Calculated properties

Q: What does r2SCAN + spin-orbit coupling give for SrCaAgBi (space group F-43m) (remark: The undoped crystal's own electrons and holes change the coefficient by 10 μV/K or more up to 10¹⁹ per cm³ at 300 K, up to 10²⁰ at 600 K and up to 10²⁰ at 900 K, and the second set's often at heavier doping and lower temperature too. Those values, of which some even have their sign reversed, hang on the gap, and on giving electrons and holes the same relaxation time. r2SCAN usually makes a gap too narrow. HSE06 gives these bands a gap of 0.05 eV)?
A: The S (undoped, 300 K) is -62 μV/K, the S (undoped, 600 K) is -48 μV/K and the S (undoped, 900 K) is -30 μV/K.

Q: What does r2SCAN + spin-orbit coupling give for SnTe4Y2 (space group C2/m, no. 12) (remark: The undoped crystal's own electrons and holes change the coefficient by 10 μV/K or more up to 10¹⁸ per cm³ at 600 K and up to 10¹⁹ at 900 K, and the second set's often at heavier doping and lower temperature too. Those values, of which some even have their sign reversed, hang on the gap, and on giving electrons and holes the same relaxation time. r2SCAN usually makes a gap too narrow. HSE06 gives these bands a gap of 0.77 eV)?
A: The Seebeck coefficient S of the undoped material at room temperature along the principal axis of lowest conductivity is -404 μV/K, the Seebeck coefficient S of the undoped material at 600 K along the principal axis of lowest conductivity is -99 μV/K and the Seebeck coefficient S of the undoped material at 900 K along the principal axis of lowest conductivity is -93 μV/K.

Task: estimate the HSE06 + spin-orbit coupling result for BaAgAuSe2 (space group Cmme).
Answer: thermoelectric power of the undoped crystal parallel to the a axis at 600 K 689 μV/K, thermoelectric power of the undoped crystal parallel to the a axis at 900 K 474 μV/K, intrinsic b-axis thermopower at 600 K -334 μV/K, intrinsic b-axis thermopower at 900 K -290 μV/K, thermoelectric power of the undoped crystal parallel to the c axis at 600 K -595 μV/K and thermoelectric power of the undoped crystal parallel to the c axis at 900 K -462 μV/K

Q: What does r2SCAN + spin-orbit coupling give for CdSe4Zn3 (space group P-43m, no. 215)?
A: The S (undoped, 900 K) is -582 μV/K.

Task: estimate the r2SCAN + spin-orbit coupling result for Ca3In2P4 (space group Pnnm, no. 58).
Answer: S (undoped, 600 K) -110 μV/K and S (undoped, 900 K) -140 μV/K

Task: estimate the r2SCAN + spin-orbit coupling result for Cu2GaInS4 (space group I-4, no. 82) (remark: The undoped crystal's own electrons and holes change the coefficient by 10 μV/K or more up to 10¹⁹ per cm³ at 900 K, and the second set's often at heavier doping and lower temperature too. Those values hang on the gap, and on giving electrons and holes the same relaxation time. r2SCAN usually makes a gap too narrow. HSE06 gives these bands a gap of 1.67 eV).
Answer: S (undoped, 600 K) -479 μV/K and S (undoped, 900 K) -311 μV/K

Task: estimate the r2SCAN + spin-orbit coupling result for CuS2Y (space group P2_12_12_1, no. 19) (remark: The undoped crystal's own electrons and holes change the coefficient by 10 μV/K or more up to 10¹⁸ per cm³ at 900 K, and the second set's often at heavier doping and lower temperature too. Those values hang on the gap, and on giving electrons and holes the same relaxation time. r2SCAN usually makes a gap too narrow. HSE06 gives these bands a gap of 2.10 eV).
Answer: thermoelectric power of the undoped crystal parallel to the a axis at 900 K -638 μV/K, intrinsic b-axis thermopower at 900 K -165 μV/K and thermoelectric power of the undoped crystal parallel to the c axis at 900 K -475 μV/K

Q: What does r2SCAN + spin-orbit coupling give for w-InN (remark: The undoped crystal's own electrons and holes change the coefficient by 10 μV/K or more up to 10¹⁹ per cm³ at 300 K, up to 10²⁰ at 600 K and up to 10²⁰ at 900 K, and the second set's often at heavier doping and lower temperature too. Those values, of which some even have their sign reversed, hang on the gap, and on giving electrons and holes the same relaxation time. r2SCAN usually makes a gap too narrow. HSE06 gives these bands a gap of 0.68 eV)?
A: The S (undoped, 300 K) is -102 μV/K, the S (undoped, 600 K) is -89 μV/K and the S (undoped, 900 K) is -83 μV/K.

Q: What does r2SCAN + spin-orbit coupling give for Ag2AsBa2P (space group P-6m2, no. 187) (remark: The undoped crystal's own electrons and holes change the coefficient by 10 μV/K or more up to 10¹⁸ per cm³ at 600 K and up to 10¹⁹ at 900 K, and the second set's often at heavier doping and lower temperature too. Those values hang on the gap, and on giving electrons and holes the same relaxation time. r2SCAN usually makes a gap too narrow. HSE06 gives these bands a gap of 0.74 eV)?
A: The thermoelectric power of the undoped crystal parallel to the a axis at room temperature is 370 μV/K, the thermoelectric power of the undoped crystal parallel to the a axis at 600 K is 177 μV/K and the thermoelectric power of the undoped crystal parallel to the a axis at 900 K is 116 μV/K.

Q: What does HSE06 + spin-orbit coupling give for CoSc7Br12 (space group R-3) (remark: The electrons are so heavy that they may hop rather than move in bands, which the calculation assumes)?
A: The thermoelectric power of the undoped crystal parallel to the a axis at room temperature is 631 μV/K, the thermoelectric power of the undoped crystal parallel to the a axis at 600 K is 392 μV/K, the thermoelectric power of the undoped crystal parallel to the a axis at 900 K is 304 μV/K, the thermoelectric power of the undoped crystal parallel to the c axis at room temperature is 300 μV/K, the thermoelectric power of the undoped crystal parallel to the c axis at 600 K is 180 μV/K and the thermoelectric power of the undoped crystal parallel to the c axis at 900 K is 123 μV/K.

Task: estimate the r2SCAN + spin-orbit coupling result for Ni3S8Ta2 (space group Pbam, no. 55) (remark: The undoped crystal's own electrons and holes change the coefficient by 10 μV/K or more up to 10¹⁹ per cm³ at 600 K and up to 10²⁰ at 900 K, and the second set's often at heavier doping and lower temperature too. Those values, of which some even have their sign reversed, hang on the gap, and on giving electrons and holes the same relaxation time. r2SCAN usually makes a gap too narrow).
Answer: thermoelectric power of the undoped crystal parallel to the a axis at 600 K -223 μV/K, thermoelectric power of the undoped crystal parallel to the a axis at 900 K -248 μV/K, intrinsic b-axis thermopower at 900 K -187 μV/K, thermoelectric power of the undoped crystal parallel to the c axis at 600 K -548 μV/K and thermoelectric power of the undoped crystal parallel to the c axis at 900 K -374 μV/K

Q: What does r2SCAN + spin-orbit coupling give for CaO7P2Pd (space group Imma, no. 74) (remark: The undoped crystal's own electrons and holes change the coefficient by 10 μV/K or more up to 10¹⁸ per cm³ at 600 K and up to 10¹⁹ at 900 K, and the second set's often at heavier doping and lower temperature too. Those values hang on the gap, and on giving electrons and holes the same relaxation time. r2SCAN usually makes a gap too narrow. HSE06 gives these bands a gap of 2.38 eV)?
A: The S (undoped, 600 K) is 572 μV/K and the S (undoped, 900 K) is 430 μV/K.

Task: estimate the r2SCAN + spin-orbit coupling result for hexagonal Na3Bi (space group P63/mmc) (remark: The undoped crystal's own electrons and holes change the coefficient by 10 μV/K or more up to 10¹⁹ per cm³ at 300 K, up to 10²⁰ at 600 K and up to 10²⁰ at 900 K, and the second set's often at heavier doping and lower temperature too. Those values, of which some even have their sign reversed, hang on the gap, and on giving electrons and holes the same relaxation time. r2SCAN can close a real gap).
Answer: S (undoped, 300 K) -41 μV/K, S (undoped, 600 K) -52 μV/K and S (undoped, 900 K) -57 μV/K

Q: What does HSE06 + spin-orbit coupling give for Ag2CdSe3SiTe (space group Cm, no. 8)?
A: The S (undoped, 900 K) is -435 μV/K.

Task: estimate the r2SCAN + spin-orbit coupling result for As4BeGe2Zn (space group I-4, no. 82) (remark: The undoped crystal's own electrons and holes change the coefficient by 10 μV/K or more up to 10¹⁸ per cm³ at 900 K, and the second set's often at heavier doping and lower temperature too. Those values hang on the gap, and on giving electrons and holes the same relaxation time. r2SCAN usually makes a gap too narrow. HSE06 gives these bands a gap of 1.20 eV).
Answer: S (undoped, 600 K) -128 μV/K and S (undoped, 900 K) -62 μV/K

Q: What does r2SCAN + spin-orbit coupling give for 2H β-GaSe?
A: The S (undoped, 900 K) is -138 μV/K.

Q: What does HSE06 hybrid DFT give for BiTb (space group Fm-3m, no. 225)?
A: The S (undoped, 300 K) is -5 μV/K, the S (undoped, 600 K) is -9 μV/K and the S (undoped, 900 K) is -13 μV/K.

Task: estimate the r2SCAN + spin-orbit coupling result for KCuO2 (space group Cmcm) (remark: The undoped crystal's own electrons and holes change the coefficient by 10 μV/K or more up to 10¹⁸ per cm³ at 900 K, and the second set's often at heavier doping and lower temperature too. Those values hang on the gap, and on giving electrons and holes the same relaxation time. r2SCAN usually makes a gap too narrow. HSE06 gives these bands a gap of 2.97 eV).
Answer: S (undoped, 600 K) -389 μV/K and S (undoped, 900 K) -259 μV/K

Q: What does HSE06 + spin-orbit coupling give for AlRb6Sb3 (space group P2_1/m, no. 11)?
A: The Seebeck coefficient along the maximum-conductivity direction at zero doping and T = 600 K is -686 μV/K, the Seebeck coefficient along the maximum-conductivity direction at zero doping and T = 900 K is -512 μV/K, the thermopower S at 600 K (undoped, direction of second-highest electrical conductivity) is -609 μV/K, the thermopower S at 900 K (undoped, direction of second-highest electrical conductivity) is -454 μV/K, the Seebeck coefficient S of the undoped material at 600 K along the principal axis of lowest conductivity is -491 μV/K and the Seebeck coefficient S of the undoped material at 900 K along the principal axis of lowest conductivity is -345 μV/K.

Task: estimate the r2SCAN + spin-orbit coupling result for Ba4BiOSb (space group I4mm, no. 107) (remark: The undoped crystal's own electrons and holes change the coefficient by 10 μV/K or more up to 10¹⁹ per cm³ at 900 K, and the second set's often at heavier doping and lower temperature too. Those values hang on the gap, and on giving electrons and holes the same relaxation time. r2SCAN usually makes a gap too narrow. HSE06 gives these bands a gap of 0.70 eV).
Answer: S (undoped, 600 K) -24 μV/K and S (undoped, 900 K) -36 μV/K

Task: estimate the r2SCAN + spin-orbit coupling result for In2Se3TeZn (space group P1, no. 1).
Answer: Seebeck coefficient along the maximum-conductivity direction at zero doping and T = 600 K -224 μV/K, Seebeck coefficient along the maximum-conductivity direction at zero doping and T = 900 K -198 μV/K, thermopower S at 600 K (undoped, direction of second-highest electrical conductivity) -841 μV/K, thermopower S at 900 K (undoped, direction of second-highest electrical conductivity) -572 μV/K, Seebeck coefficient S of the undoped material at 600 K along the principal axis of lowest conductivity -786 μV/K and Seebeck coefficient S of the undoped material at 900 K along the principal axis of lowest conductivity -510 μV/K

Q: What does r2SCAN + spin-orbit coupling give for Cu2HgS3SeSn (space group Cm, no. 8) (remark: The undoped crystal's own electrons and holes change the coefficient by 10 μV/K or more up to 10¹⁹ per cm³ at 300 K, up to 10²⁰ at 600 K and up to 10²⁰ at 900 K, and the second set's often at heavier doping and lower temperature too. Those values, of which some even have their sign reversed, hang on the gap, and on giving electrons and holes the same relaxation time. r2SCAN usually makes a gap too narrow. HSE06 gives these bands a gap of 0.62 eV)?
A: The S (undoped, 300 K) is -71 μV/K, the S (undoped, 600 K) is -50 μV/K and the S (undoped, 900 K) is -49 μV/K.

Q: What does HSE06 + spin-orbit coupling give for In2SeS2 (space group P-3m1)?
A: The S (undoped, 600 K) is -571 μV/K and the S (undoped, 900 K) is -388 μV/K.

Task: estimate the HSE06 + spin-orbit coupling result for P2Se6Sn2 (space group P2_1/c, no. 14).
Answer: Seebeck coefficient along the maximum-conductivity direction at zero doping and T = 900 K -650 μV/K, thermopower S at 900 K (undoped, direction of second-highest electrical conductivity) 136 μV/K and Seebeck coefficient S of the undoped material at 900 K along the principal axis of lowest conductivity -462 μV/K

Task: estimate the r2SCAN + spin-orbit coupling result for Ba2GaGeN (space group P2_1/m, no. 11) (remark: The undoped crystal's own electrons and holes change the coefficient by 10 μV/K or more up to 10¹⁹ per cm³ at 300 K, up to 10²⁰ at 600 K and up to 10²⁰ at 900 K, and the second set's often at heavier doping and lower temperature too. Those values hang on the gap, and on giving electrons and holes the same relaxation time. r2SCAN usually makes a gap too narrow. HSE06 gives these bands a gap of 0.37 eV).
Answer: Seebeck coefficient S of the undoped material at room temperature along the principal axis of lowest conductivity -255 μV/K, Seebeck coefficient S of the undoped material at 600 K along the principal axis of lowest conductivity -226 μV/K and Seebeck coefficient S of the undoped material at 900 K along the principal axis of lowest conductivity -211 μV/K

Task: estimate the r2SCAN + spin-orbit coupling result for FHHgO (space group P2_12_12_1, no. 19).
Answer: S (undoped, 900 K) -644 μV/K

Q: What does HSE06 hybrid DFT give for Ge3PrRh (space group I4mm, no. 107)?
A: The thermoelectric power of the undoped crystal parallel to the a axis at room temperature is -3 μV/K, the thermoelectric power of the undoped crystal parallel to the a axis at 600 K is -4 μV/K, the thermoelectric power of the undoped crystal parallel to the a axis at 900 K is -6 μV/K, the thermoelectric power of the undoped crystal parallel to the c axis at room temperature is 5 μV/K, the thermoelectric power of the undoped crystal parallel to the c axis at 600 K is 10 μV/K and the thermoelectric power of the undoped crystal parallel to the c axis at 900 K is 14 μV/K.

Q: What does r2SCAN + spin-orbit coupling give for InSbSe4 (space group P2/m) (remark: The undoped crystal's own electrons and holes change the coefficient by 10 μV/K or more up to 10²⁰ per cm³ at 300 K, up to 10²¹ at 600 K and up to 10²¹ at 900 K, and the second set's often at heavier doping and lower temperature too. Those values, of which some even have their sign reversed, hang on the overlap, and on giving electrons and holes the same relaxation time. r2SCAN can close a real gap. HSE06 gives these bands a gap of 0.11 eV)?
A: The Seebeck coefficient S of the undoped material at room temperature along the principal axis of lowest conductivity is -14 μV/K, the Seebeck coefficient S of the undoped material at 600 K along the principal axis of lowest conductivity is 1 μV/K and the Seebeck coefficient S of the undoped material at 900 K along the principal axis of lowest conductivity is 10 μV/K.

Q: What does HSE06 hybrid DFT give for IrSi3Sm (space group I4mm, no. 107)?
A: The thermoelectric power of the undoped crystal parallel to the a axis at room temperature is 4 μV/K, the thermoelectric power of the undoped crystal parallel to the a axis at 600 K is 6 μV/K, the thermoelectric power of the undoped crystal parallel to the a axis at 900 K is 5 μV/K, the thermoelectric power of the undoped crystal parallel to the c axis at room temperature is 4 μV/K, the thermoelectric power of the undoped crystal parallel to the c axis at 600 K is 8 μV/K and the thermoelectric power of the undoped crystal parallel to the c axis at 900 K is 12 μV/K.

Task: estimate the r2SCAN + spin-orbit coupling result for ZrPdSi (space group Pnma) (remark: The undoped crystal's own electrons and holes change the coefficient by 10 μV/K or more up to 10²¹ per cm³ at 300 K, up to 10²¹ at 600 K and up to 10²¹ at 900 K, and the second set's often at heavier doping and lower temperature too. Those values, of which some even have their sign reversed, hang on the overlap, and on giving electrons and holes the same relaxation time. HSE06 gives these bands no gap).
Answer: thermoelectric power of the undoped crystal parallel to the c axis at room temperature -35 μV/K, thermoelectric power of the undoped crystal parallel to the c axis at 600 K -32 μV/K and thermoelectric power of the undoped crystal parallel to the c axis at 900 K -47 μV/K

Task: estimate the HSE06 + spin-orbit coupling result for BeHg2Te3 (space group Cmc2_1, no. 36).
Answer: thermoelectric power of the undoped crystal parallel to the a axis at 600 K -400 μV/K, thermoelectric power of the undoped crystal parallel to the a axis at 900 K -310 μV/K, intrinsic b-axis thermopower at 600 K -516 μV/K, intrinsic b-axis thermopower at 900 K -369 μV/K, thermoelectric power of the undoped crystal parallel to the c axis at 600 K -643 μV/K and thermoelectric power of the undoped crystal parallel to the c axis at 900 K -380 μV/K

Task: estimate the r2SCAN + spin-orbit coupling result for half-Heusler CoSnTa (remark: The undoped crystal's own electrons and holes change the coefficient by 10 μV/K or more up to 10¹⁸ per cm³ at 900 K, and the second set's often at heavier doping and lower temperature too. Those values hang on the gap, and on giving electrons and holes the same relaxation time. HSE06 gives these bands a gap of 1.44 eV).
Answer: S (undoped, 900 K) -41 μV/K